When MoSi2-type Au2Al [I4/mmm] is calculated with GGA-PBEsol (remark: without LO-TO splitting), the top optical phonon is 200 cm⁻¹. When rhombohedral MnMoF6 [R-3, No. 148] is calculated with r2SCAN+U, the electrons per atom (filled shells, Mn 3d) is 5.1, the band centre from the valence band top (filled shells, Mn 3d) is -1.48 eV, the electrons per atom (filled shells, Mo 4d) is 3.4, the band centre from the valence band top (filled shells, Mo 4d) is -3.74 eV, the electrons per atom (filled shells, F 2p) is 5.6 and the band centre from the valence band top (filled shells, F 2p) is -4.35 eV. We ran HSE06 on chlorine incorporated on the oxygen sublattice (Cl_O) in columbite-type MgNb2O6 (Wyckoff position 8d at (0.08, 0.12, 0.59)) (remark: further charges may be stable) and found that its transition level above valence band (+1/0) is 3.82 eV, its transition level below conduction band (+1/0) is 1.49 eV, its transition level above valence band (0/-1) is 4.00 eV and its transition level below conduction band (0/-1) is 1.31 eV. We ran r²SCAN on cubic Cs2AgPbF6 [Fm-3m, No. 225] and found that its states at the Fermi level per eV per atom of its element (Ag 4d) is 0.46, its states at the Fermi level per eV per atom of its element (Pb 6s) is 0.34, its states at the Fermi level per eV per atom of its element (Pb 6p) is 0.013 and its states at the Fermi level per eV per atom of its element (F 2p) is 0.12. When orthorhombic CsRbLi2Br4 [Imm2, No. 44] (shear strain of +1.2% between the [100] and [010] directions) is calculated with DD-PBE0, the calculated band gap is 6.9 eV. When TlIn2Br2Cl [I4/mmm] is calculated with r2SCAN+rVV10, the field gradient Vzz (Tl) is -3.81 ×10²¹ V/m², the field gradient's asymmetry (Tl) is 0.00, the field gradient Vzz (In) is 0.96 ×10²¹ V/m², the field gradient's asymmetry (In) is 0.00, the quadrupole coupling size (In) is 17.9 MHz and the highest NQR line (In) is 2.98 MHz. When tetragonal Ba5Bi2OS [P4/mmm, No. 123] is calculated with r2SCAN+rVV10, the electron mass (in the ab plane) is 0.22 m_e and the electron mass (along c) is 1.1 m_e. We ran r²SCAN on orthorhombic La5AuSn2 [Pbam, No. 55] and found that its width of hyperbolic range is 0.00 eV and its mean interband ε2 from 800 to 2500 nm is 36. We ran r²SCAN on orthorhombic ZrTi4N6 [Cmcm, No. 63] and found that its volume is 10 Å³ per atom. When cubic YMgCuIn [F-43m, No. 216] is calculated with r²SCAN, the absorption of a small sphere in water (400 to 700 nm) is 14 μm²/μm³ and the absorption of a small sphere in water (700 to 1350 nm) is 7.1 μm²/μm³. When Ag3AuF6 [P21/c] is calculated with r²SCAN, the mean Bader basin volume (Ag) is 18.4 Å³, the mean Bader basin volume (Au) is 16.1 Å³ and the mean Bader basin volume (F) is 13.0 Å³. We ran r2SCAN+rVV10 on Nd2O2Se (0001)/BaNiF6 (11-20) and found that its work of separation is 1.28 J/m², its shortest distance across is 1.84 Å and its interface dipole is -2.18 eV. When holes in Ba2TiO4 [I4/mmm] is calculated with r2SCAN+SOC, the highest power factor over relaxation time (300 K) is 20 ×10¹⁰ W/(m K² s), the highest power factor over relaxation time (600 K) is 43 ×10¹⁰ W/(m K² s) and the highest power factor over relaxation time (900 K) is 55 ×10¹⁰ W/(m K² s). We ran G₀W₀@r2SCAN on orthorhombic Pd3Pb2Te2 [Pmmn, No. 59] and found that its lifetime of electrons at 2 eV by G0W0 is 8.6 fs, its inelastic mean free path of electrons at 2 eV by G0W0 is 3.8 nm, its inelastic mean free path of electrons at 5 eV by G0W0 is 1.7 nm, its lifetime of holes at 2 eV by G0W0 is 8.6 fs and its inelastic mean free path of holes at 2 eV by G0W0 is 1.18 nm. When triclinic NiCoO3 [P-1, No. 2] is calculated with r2SCAN+U shifted to the HSE06 gap, the calculated onset above band gap is 0.14 eV, the onset of direct absorption at 10 per μm is 2.13 eV, the direct absorption at 589 nm is 6.6 per μm and the efficiency of an ideal solar cell 0.5 μm thick by direct absorption is 19.3 %. When rhombohedral Li2PbMnF6 [R3, No. 146] is calculated with r2SCAN+U, the volume is 12 Å³ per atom. We ran HSE06 on brushite (CaHPO4·2H2O) and found that its calculated band gap is 7.4 eV. We ran r2SCAN with the coupling to phonons on orthorhombic Pd3B [Pnma, No. 62] and found that its Sommerfeld coefficient γ in r2SCAN is 4.22 mJ/(mol K²). We ran r2SCAN+rVV10 on monoclinic C10H16O [P2_1, No. 4] and found that its electrons per atom (filled shells, C 2p) is 2.9, its band centre from the valence band top (filled shells, C 2p) is -4.39 eV, its electrons per atom (filled shells, H 1s) is 0.7, its band centre from the valence band top (filled shells, H 1s) is -4.82 eV, its electrons per atom (filled shells, O 2p) is 4.6 and its band centre from the valence band top (filled shells, O 2p) is -3.55 eV. We ran SevenNet-0 (machine-learned potential) on monoclinic KNaZnS2 [C2/c, No. 15] (remark: without LO-TO splitting) and found that its top optical phonon is 292 cm⁻¹. We ran MGGAC on tetragonal BaF2 [P4/nmm, No. 129] and found that its calculated band gap is 7.3 eV. When BaF2 (Fm-3m) is measured, the band gap is 10.59 eV. When tetragonal ScHfAl [P4/nmm, No. 129] (with the lattice vectors of ScHfSn) is calculated with r²SCAN, the density of states within about 0.2 eV of the Fermi level is 0.861 states/eV per atom, the Drude plasma energy (mean over directions) is 2.757 eV, the Drude plasma energy (in the basal plane) is 3.060 eV, the Drude plasma energy (along c) is 2.020 eV, the resistivity times mean free path, ρλ (mean over directions) is 19.12 10⁻¹⁶ Ω m² and the resistivity times mean free path, ρλ (in the basal plane) is 16.14 10⁻¹⁶ Ω m². We ran r²SCAN on monoclinic BaPt2As2 [P2_1/m, No. 11] and found that its states at the Fermi level per eV per atom of its element (Ba 5d) is 0.42, its states at the Fermi level per eV per atom of its element (Pt 5d) is 0.48, its states at the Fermi level per eV per atom of its element (As 4s) is 0.059 and its states at the Fermi level per eV per atom of its element (As 4p) is 0.55. When HfTiMnIn [P4mm] is calculated with r²SCAN, the field gradient Vzz (Hf) is 1.50 ×10²¹ V/m², the field gradient's asymmetry (Hf) is 0.00, the quadrupole coupling size (Hf) is 122 MHz, the highest NQR line (Hf) is 26.2 MHz, the field gradient Vzz (Ti) is 2.07 ×10²¹ V/m² and the field gradient's asymmetry (Ti) is 0.00. We ran r2SCAN, without spin-orbit coupling, over all directions on cubic In3Sb5O12 [I-43m, No. 217] and found that its mean electron mass is 1.11 electron masses. We ran PET-OMat-S (machine-learned potential) on monoclinic InGa2BAs3P [Cm, No. 8] and found that its longitudinal speed of sound in a polycrystal is 4.858 km/s, its transverse speed of sound in a polycrystal is 2.780 km/s and its elastic Debye temperature is 329.6 K. When monoclinic ICl5 [Pm, No. 6] is calculated with r2SCAN+rVV10, the permittivity at 633 nm (ε1) is 2.7 and the permittivity at 633 nm (ε2) is 1.8. We ran r²SCAN on LaAuOS [Cmme] and found that its nearest neighbours (Au–S) is 2.37 Å and its nearest neighbours (La–O) is 2.40 Å. When monoclinic V2Mo5 [C2/m, No. 12] is calculated with r²SCAN, the states at the Fermi level is 0.52 per eV per atom. When hexagonal Li4Ba [P6_3/mmc, No. 194] is calculated with r²SCAN, the absorption of a small sphere in water (400 to 700 nm) is 94 μm²/μm³ and the absorption of a small sphere in water (700 to 1350 nm) is 4.5 μm²/μm³. When orthorhombic In2SnTeO8 [Cmmm, No. 65] (at 300 kelvin) is calculated with r²SCAN, the lattice thermal conductivity is 22 W/(m K), the isotopically pure lattice thermal conductivity is 22 W/(m K), the lattice thermal conductivity in 100 nm grains is 12 W/(m K), the lattice thermal diffusivity is 8.7 mm²/s, the isochoric heat capacity is 2.51 MJ/(m³ K) and the heat capacity weighted anharmonic linewidth percent of frequency is 1.1. When trigonal YSiBO5 [P3_1, No. 144] is calculated with r²SCAN, the largest Pockels coefficient is 0.76 pm/V, the largest n3r is 4.36 pm/V and the largest n3r over the permittivity along the field is 0.45 pm/V.